DFT results

We ran DFT-r2SCAN on substitutional Mg on the Hf site neighboring an O vacancy in baddeleyite-type HfO₂ and found that its binding energy (positive if they attract) (Mg_Hf(-2) + v_O(+2) → Mg_Hf–v_O(0)) is 1.73 eV, its binding energy (positive if they attract) (Mg_Hf(-2) + v_O(+1) → Mg_Hf–v_O(-1)) is 0.95 eV and its binding energy (positive if they attract) (Mg_Hf(-2) + v_O(0) → Mg_Hf–v_O(-2)) is 0.01 eV.
We ran DFT-HSE06 on substitutional N on the O site neighboring an Al vacancy in corundum (Al₂O₃) (remark: N_O–v_Al can rearrange into a lower defect; the host may rearrange around v_Al(+1); v_Al can rearrange into a lower defect) and found that its binding energy (positive if they attract) (N_O(+3) + v_Al(+1) → N_O–v_Al(+4)) is 5.85 eV.
We ran DFT-r2SCAN on substitutional Al on the Si site neighboring a H interstitial defect in α-quartz SiO₂ (space group P3₂21) and found that its binding energy (positive if they attract) (Al_Si(0) + H_i(+1) → Al_Si–H_i(+1)) is 0.77 eV and its binding energy (positive if they attract) (Al_Si(-1) + H_i(+1) → Al_Si–H_i(0)) is 1.76 eV.
We ran DFT-HSE06 on a W vacancy neighboring a H interstitial defect in 2H-WSe₂ and found that its binding energy (positive if they attract) (Fermi level at the valence band's top) is 0.59 eV, its binding energy (positive if they attract) (Fermi level at mid-gap) is 1.38 eV, its binding energy (positive if they attract) (Fermi level at the conduction band's bottom) is 1.74 eV and its binding energy (positive if they attract) (between neutral defects) is 1.74 eV.
We ran DFT-HSE06 on substitutional P neighboring substitutional S in Si-I and found that its binding energy (positive if they attract) (P_Si(+1) + S_Si(0) → P_Si–S_Si(+1)) is 1.23 eV and its binding energy (positive if they attract) (P_Si(+1) + S_Si(0) + e⁻ → P_Si–S_Si(0)) is 1.31 eV.
When substitutional Ca on the Zr site neighboring a H interstitial defect in monoclinic ZrO₂ (space group P2₁/c) is calculated with DFT-HSE06 (remark: the host may rearrange around Ca_Zr–H_i(+1); the host may rearrange around Ca_Zr(0)), the binding energy (positive if they attract) (Fermi level at the host's own trapped hole's level) is 0.44 eV.
When substitutional Ga on the Hf site neighboring an O vacancy in ordered Hf₀.₅Zr₀.₅O₂ (space group Pc) (an ordered alloy) is calculated with DFT-HSE06 (remark: some electrons of Ga_Hf(-3) may be the host's own; the host may rearrange around Ga_Hf(-3)), the binding energy (positive if they attract) (Fermi level at the conduction band's bottom) is 0.81 eV.
When an O vacancy neighboring a Sn vacancy in rutile SnO₂ is calculated with DFT-HSE06 (remark: the host may rearrange around v_O–v_Sn(+1); v_O–v_Sn can rearrange into a lower defect; v_Sn(0) can rearrange into a lower defect; the host may rearrange around v_Sn(0); v_Sn can rearrange into a lower defect), the binding energy (positive if they attract) (Fermi level at mid-gap) is 2.54 eV.
When substitutional F on the O site neighboring a N-on-O antisite in sinoite (Si₂N₂O) is calculated with DFT-HSE06, the binding energy (positive if they attract) (Fermi level at the valence band's top) is -0.27 eV and the binding energy (positive if they attract) (Fermi level at mid-gap) is 0.69 eV.